Computed values

At the r2SCAN level, orthorhombic Hf2ZrAs (Cmcm) shows an ε_2^inter(3 eV) of 15 and an ε_2^inter(5 eV) of 10.

At the r2SCAN level, orthorhombic Li2Au (Pnma) shows a CIELAB lightness L* of 85, a colour parameter a* of 4, a CIE b* of 6 and a CIE 1976 a,b chroma of 8.

At the r2SCAN level, Sc4Co2RhGa (R-3m) shows a largest spin magnetic moment in an atom-centered sphere of 1.53 μ_B.

According to r2SCAN, tetragonal MnNi14Sb (P4/mmm) has a number of electrons in occupied 3d states per Mn atom of 5.6, an occupied Mn 3d band centre relative to E_F of -2.81 eV, a number of electrons in occupied 3d states per Ni atom of 8.8, an occupied Ni 3d band centre relative to E_F of -2.26 eV, a number of electrons in occupied 5s states per Sb atom of 1.6 and an occupied Sb 5s band centre relative to E_F of -11.33 eV.